## Au4CuIn4 in I-42m
r2SCAN meta-GGA results
energy above hull: 81 meV/atom
cohesive energy: 3.19 eV/atom
states at Fermi level: 0.32 per eV per atom
unenhanced Sommerfeld coefficient: 6.84 mJ/(mol K²)
density: 11.11 g/cm³
formation energy with spin-orbit coupling: -0.166 eV/atom

## Ni3Ti2Zr3 in P63/mcm
r2SCAN meta-GGA results
energy above hull: 24 meV/atom
cohesive energy: 5.37 eV/atom
states at Fermi level: 1.02 per eV per atom
unenhanced Sommerfeld coefficient: 19.12 mJ/(mol K²)
density: 6.84 g/cm³

## AlDyZn in P63/mmc
r2SCAN meta-GGA results
energy above hull: 13 meV/atom
states at Fermi level: 0.61 per eV per atom
unenhanced Sommerfeld coefficient: 4.32 mJ/(mol K²)
density: 6.90 g/cm³

## TiV2Ru5B2 in P4/mbm
r2SCAN meta-GGA results
energy above hull: 80 meV/atom
cohesive energy: 6.25 eV/atom
states at Fermi level: 0.24 per eV per atom
unenhanced Sommerfeld coefficient: 5.6 mJ/(mol K²)
density: 9.14 g/cm³

## PdRhTe in P21/m
r2SCAN meta-GGA results
energy above hull: 43 meV/atom
cohesive energy: 4.21 eV/atom
states at Fermi level: 0.61 per eV per atom
unenhanced Sommerfeld coefficient: 4.35 mJ/(mol K²)
density: 10.48 g/cm³
formation energy with spin-orbit coupling: -0.263 eV/atom

## Cl3La4Se2 in P-3m1
r²SCAN+rVV10 results
energy above hull: 35 meV/atom
cohesive energy: 5.18 eV/atom
states at Fermi level: 0.46 per eV per atom
unenhanced Sommerfeld coefficient: 9.72 mJ/(mol K²)
density: 5.41 g/cm³

## BiInSn2 in Fm-3m
r²SCAN+rVV10 results
energy above hull: 182 meV/atom
cohesive energy: 2.87 eV/atom
states at Fermi level: 0.71 per eV per atom
unenhanced Sommerfeld coefficient: 6.68 mJ/(mol K²)
density: 8.40 g/cm³
formation energy with spin-orbit coupling: 0.173 eV/atom

## Ba3Pt2Zn4 in C2/m
r2SCAN meta-GGA results
energy above hull: 57 meV/atom
cohesive energy: 3.12 eV/atom
states at Fermi level: 0.61 per eV per atom
unenhanced Sommerfeld coefficient: 12.96 mJ/(mol K²)
density: 7.49 g/cm³
formation energy with spin-orbit coupling: -0.501 eV/atom

## CsInPuSe3 in P21/m
r²SCAN+rVV10 results
energy above hull: 77 meV/atom
cohesive energy: 3.93 eV/atom
states at Fermi level: 0.41 per eV per atom
unenhanced Sommerfeld coefficient: 5.76 mJ/(mol K²)
density: 5.91 g/cm³
formation energy with spin-orbit coupling: -1.378 eV/atom

## La4Sb2O in I4/mmm
r²SCAN+rVV10 results
energy above hull: 78 meV/atom
cohesive energy: 5.37 eV/atom
states at Fermi level: 0.74 per eV per atom
unenhanced Sommerfeld coefficient: 12.25 mJ/(mol K²)
density: 6.72 g/cm³
formation energy with spin-orbit coupling: -1.746 eV/atom

## 2H-Co7Gd2
r2SCAN meta-GGA results
energy above hull: 4 meV/atom
cohesive energy: 4.64 eV/atom
states at Fermi level: 1.07 per eV per atom
unenhanced Sommerfeld coefficient: 22.68 mJ/(mol K²)
density: 9.24 g/cm³

## TaRuRhAl in F-43m
r2SCAN meta-GGA results
energy above hull: 100 meV/atom
cohesive energy: 6.57 eV/atom
states at Fermi level: 0.60 per eV per atom
unenhanced Sommerfeld coefficient: 5.68 mJ/(mol K²)
density: 11.62 g/cm³
formation energy with spin-orbit coupling: -0.752 eV/atom

## Hf7S12 in P-1
r2SCAN meta-GGA results
energy above hull: 8 meV/atom
cohesive energy: 5.99 eV/atom
states at Fermi level: 0.30 per eV per atom
unenhanced Sommerfeld coefficient: 13.3 mJ/(mol K²)
density: 6.70 g/cm³
formation energy with spin-orbit coupling: -1.774 eV/atom

## FeNi6Pt in P-6m2
r2SCAN meta-GGA results
energy above hull: 61 meV/atom
cohesive energy: 4.84 eV/atom
states at Fermi level: 1.24 per eV per atom
unenhanced Sommerfeld coefficient: 23.36 mJ/(mol K²)
density: 10.98 g/cm³
formation energy with spin-orbit coupling: -0.061 eV/atom

## Y4Pd15Sn in P4/mmm
r2SCAN meta-GGA results
energy above hull: 2 meV/atom
cohesive energy: 4.87 eV/atom
states at Fermi level: 0.26 per eV per atom
unenhanced Sommerfeld coefficient: 12.4 mJ/(mol K²)
density: 10.15 g/cm³
formation energy with spin-orbit coupling: -0.799 eV/atom

## HfSc4Zn5 in P4/mmm
r2SCAN meta-GGA results
energy above hull: 10 meV/atom
cohesive energy: 3.35 eV/atom
states at Fermi level: 0.72 per eV per atom
unenhanced Sommerfeld coefficient: 16.9 mJ/(mol K²)
density: 6.22 g/cm³
formation energy with spin-orbit coupling: -0.367 eV/atom

## Sb5WZr10 in I422
r2SCAN meta-GGA results
energy above hull: 40 meV/atom
cohesive energy: 5.51 eV/atom
states at Fermi level: 0.77 per eV per atom
unenhanced Sommerfeld coefficient: 29.1 mJ/(mol K²)
density: 8.02 g/cm³
formation energy with spin-orbit coupling: -0.657 eV/atom

## Ga4Ge6Yb3 in C2/m
r2SCAN meta-GGA results
energy above hull: 11 meV/atom
cohesive energy: 3.59 eV/atom
states at Fermi level: 0.24 per eV per atom
unenhanced Sommerfeld coefficient: 7.4 mJ/(mol K²)
density: 7.60 g/cm³
formation energy with spin-orbit coupling: -0.457 eV/atom

## AgCl5CuTl2 in Cmc21
r²SCAN+U+rVV10 results
energy above hull: 45 meV/atom
states at Fermi level: 0.54 per eV per atom
unenhanced Sommerfeld coefficient: 11.43 mJ/(mol K²)
density: 5.70 g/cm³
formation energy with spin-orbit coupling: -0.831 eV/atom

## La2Mg3Ni2Zn in Cm
r2SCAN meta-GGA results
energy above hull: 6 meV/atom
cohesive energy: 3.22 eV/atom
states at Fermi level: 0.56 per eV per atom
unenhanced Sommerfeld coefficient: 10.56 mJ/(mol K²)
density: 5.23 g/cm³

## Cu5LaMg7 in Imm2
r2SCAN meta-GGA results
energy above hull: 49 meV/atom
cohesive energy: 2.80 eV/atom
states at Fermi level: 0.49 per eV per atom
unenhanced Sommerfeld coefficient: 15.1 mJ/(mol K²)
density: 4.44 g/cm³

## B2Rh3Y in P6/mmm
r2SCAN meta-GGA results
energy above hull: 2 meV/atom
cohesive energy: 6.24 eV/atom
states at Fermi level: 0.36 per eV per atom
unenhanced Sommerfeld coefficient: 5.04 mJ/(mol K²)
density: 8.87 g/cm³

## Cu4HfIn in F-43m
r2SCAN meta-GGA results
energy above hull: 18 meV/atom
cohesive energy: 4.19 eV/atom
states at Fermi level: 0.50 per eV per atom
unenhanced Sommerfeld coefficient: 7.14 mJ/(mol K²)
density: 10.54 g/cm³
formation energy with spin-orbit coupling: -0.135 eV/atom

## F3Pd in R-3c
r2SCAN meta-GGA results
energy above hull: 20 meV/atom
cohesive energy: 3.15 eV/atom
states at Fermi level: 0.15 per eV per atom
unenhanced Sommerfeld coefficient: 1.40 mJ/(mol K²)
density: 5.26 g/cm³

## InIr4TiZn2 in P4/mmm
r2SCAN meta-GGA results
energy above hull: 55 meV/atom
cohesive energy: 5.30 eV/atom
states at Fermi level: 0.18 per eV per atom
unenhanced Sommerfeld coefficient: 3.44 mJ/(mol K²)
density: 15.08 g/cm³
formation energy with spin-orbit coupling: -0.464 eV/atom

## Ga3Ge2Sr3 in Cmcm
r2SCAN meta-GGA results
energy above hull: 55 meV/atom
cohesive energy: 3.32 eV/atom
states at Fermi level: 0.32 per eV per atom
unenhanced Sommerfeld coefficient: 6.00 mJ/(mol K²)
density: 4.87 g/cm³

## Sc4C2SeS in P-6m2
r2SCAN meta-GGA results
energy above hull: 5 meV/atom
cohesive energy: 6.07 eV/atom
states at Fermi level: 0.04 per eV per atom
unenhanced Sommerfeld coefficient: 0.80 mJ/(mol K²)
density: 4.12 g/cm³

## CaLaZn4 in Immm
r2SCAN meta-GGA results
energy above hull: 15 meV/atom
cohesive energy: 2.33 eV/atom
states at Fermi level: 0.71 per eV per atom
unenhanced Sommerfeld coefficient: 10.08 mJ/(mol K²)
density: 5.47 g/cm³

## Hf2ZrNiPd3As4 in Pm
r2SCAN meta-GGA results
energy above hull: 25 meV/atom
cohesive energy: 5.10 eV/atom
states at Fermi level: 0.10 per eV per atom
unenhanced Sommerfeld coefficient: 2.5 mJ/(mol K²)
density: 9.74 g/cm³
formation energy with spin-orbit coupling: -0.841 eV/atom

## SrPt5Au7 in Imm2
r2SCAN meta-GGA results
energy above hull: 39 meV/atom
cohesive energy: 4.40 eV/atom
states at Fermi level: 0.45 per eV per atom
unenhanced Sommerfeld coefficient: 13.8 mJ/(mol K²)
density: 17.01 g/cm³
formation energy with spin-orbit coupling: -0.230 eV/atom

## AsBa3I2 in C2/m
r²SCAN+rVV10 results
energy above hull: 0.0 meV/atom
cohesive energy: 3.83 eV/atom
states at Fermi level: 0.40 per eV per atom
unenhanced Sommerfeld coefficient: 5.58 mJ/(mol K²)
density: 5.01 g/cm³
formation energy with spin-orbit coupling: -1.710 eV/atom

## HgI6MnSb in P312
r²SCAN+U+rVV10 results
energy above hull: 102 meV/atom
states at Fermi level: 0.27 per eV per atom
unenhanced Sommerfeld coefficient: 5.67 mJ/(mol K²)
density: 5.50 g/cm³
formation energy with spin-orbit coupling: -0.391 eV/atom